Computed values

* Mn2SnO4 (manganese orthostannate) [Imma, orthorhombic], temp. 300 K: r2SCAN+U lattice thermal conductivity κL 14 W/(m·K), isotopically pure κph 14 W/(m·K), κph with boundary scattering for 100 nm grains 6.7 W/(m·K), lattice thermal diffusivity αL 5.2 mm²/s, isochoric heat capacity per unit volume 2.63 MJ/(m³ K), heat-capacity-weighted anharmonic phonon linewidth as a percentage of frequency 1.7
* CaSr2 [Cmcm, orthorhombic]: DFT (r2SCAN) cell volume per atom 51.7 Å³/atom
* ZrS2 [Cmc21]: r2SCAN+D3(BJ) cell parameter a 3.676 Å, cell length b 6.361 Å, c-axis lattice parameter 11.81 Å, density ρ 3.736 g/cc, average nearest-neighbor distance 2.562 Å, mean interatomic distance between sulfur and its 3 nearest neighbouring atoms 2.563 Å; vs experimental value: ZrS2 (hexagonal, P-3m1): density 3.82 g/cm³ (theoretical density)
* Zn6SSe5 [P3m1, trigonal]: DFT-PBEsol elastic stiffness coefficient c13 39.00 GPa, elastic stiffness coefficient c33 127.9 GPa, elastic stiffness coefficient c44 24.13 GPa, ν_VRH 0.310, polycrystalline longitudinal sound velocity 4.500 km s⁻¹, polycrystalline transverse sound velocity 2.360 km s⁻¹
* Cs4NiAs2 [R-3m]: r2SCAN+rVV10 energy offset ΔE to the next same-spin valence band 0.03 eV
* InBiSe [Pnma, orthorhombic]: hybrid DFT (HSE06) calculated E_gap 1.02 eV
* Pd2AgSn [P4/mmm]: DFT-PBEsol near-Fermi-level density of states (DOS, window half-width ≈ 0.2 eV) 0.560 states/eV per atom, ⟨vF⟩ 5.093 10⁵ m/s, arithmetic mean of the Voigt and Reuss shear moduli 39.78 GPa, VRH Young's modulus 109.8 GPa, elastic stiffness coefficient c11 199.9 GPa, elastic stiffness coefficient c12 106.7 GPa
* RuIrNi2Al4 [Pmm2]: DFT (r2SCAN) near-Fermi-level density of states (DOS, window half-width ≈ 0.2 eV) 0.413 states/eV per atom
* URhNaSe3 [Cmcm, orthorhombic]: DFT (r2SCAN) formation enthalpy -1.15 eV per atom
* luzonite AlGa3As4 [P-43m, cubic]: DFT (r2SCAN) calculated direct band gap 1.30 eV; vs experimental value: Ga0.75Al0.25As (alloy, F-43m): band gap 1.81 eV (film, 300 K, direct, reflectivity)
* InPtCa2O6 [P21/c, monoclinic]: DFT (r2SCAN) B0 160 GPa
* C23H40N2O5 [P1, triclinic]: r2SCAN+rVV10 per-atom electron population of the occupied C(2p) states 2.9, carbon 2p band centre (filled states only, valence band top at zero) -4.28 eV, per-atom electron population of the occupied H(1s) states 0.7, hydrogen 1s band centre (filled states only, valence band top at zero) -4.85 eV, per-atom electron population of the occupied O(2p) states 4.6, oxygen 2p band centre (filled states only, valence band top at zero) -3.15 eV
* Cu3PSe4 [Pmn21], neutral Cu vacancy: DFT (r2SCAN) change in net magnetic moment per vacancy 0.00 μ_B
* C15H14BrMnN2O3S [P-1, triclinic]: r2SCAN+rVV10 conduction-band effective mass at 18° from the a axis 11 m_e, electron effective mass at 19° from the normal to the ac plane 32 m_e
* NdSe (100)/Sb2Te2Se (0001) interface: r2SCAN+rVV10 (remark: this method failed a lab check: work of separation) ideal work of separation 0.749 J/m^2
* perovskite calcium hafnium sulfide, n-type carriers: HSE06 + SOC Seebeck coefficient at room temperature and a carrier concentration of 1e+18 cm⁻³ -461 uV/K, Seebeck coefficient at room temperature and a carrier concentration of 1e+19 cm⁻³ -281 uV/K, Seebeck coefficient at room temperature and a carrier concentration of 1e+20 cm⁻³ -176 uV/K, Seebeck coefficient at room temperature and a carrier concentration of 1e+21 cm⁻³ -58 uV/K